Sr4(CN2)N2 (Pnma) by r²SCAN -> conventional cell volume 675.0 Å³, number of formula units Z 4
orthorhombic RbAgO₂ (Pmmm) by HSE -> volume of the unit cell 70.75 Å³, number of formula units Z 1, volume per atom 17.69 Å³
YCo2Si2 (I4/mmm) by r²SCAN -> volume of the unit cell (Z = 2) 144.2 Å³
orthorhombic Cu₂ZnGeS₃Te (Aem2) by r²SCAN -> unit cell volume 655.5 Å³, number of atoms in the cell 32, volume per atom 20.49 Å³
monoclinic CuAl₆ (C2/m) by GGA-PBEsol -> volume of the unit cell (14 atoms) 215.0 Å³
rhombohedral GaF₃ (R3̄c) by CHGNet 0.3.0 (machine-learned potential) -> volume of the conventional unit cell (hexagonal axes, Z = 6) 301.6 Å³
rhombohedral Al₃₁ReO₄₈ (R3) by r²SCAN -> unit cell volume (hexagonal axes) 2064 Å³, number of atoms in the cell 240
tetragonal PtCu (P4/mmm) by GGA-PBEsol -> cell volume 26.55 Å³, number of atoms in the cell 2, volume per atom 13.28 Å³
monoclinic FeCoNi₂P₂ (P2₁/m) by r²SCAN -> unit cell volume 130.0 Å³, number of atoms in the cell 12
rhombohedral CsErS₂ (R3̄m) by GGA-PBEsol -> cell volume (hexagonal axes) 332.4 Å³, number of formula units Z 3
Pb2H4O2SSe (Pc) by rVV10 -> volume of the conventional unit cell 350.5 Å³, number of atoms in the cell 20
trigonal In₃GaTe₂Se₂ (P3m1) by PBE+D3(BJ) -> unit cell volume (8 atoms) 245.9 Å³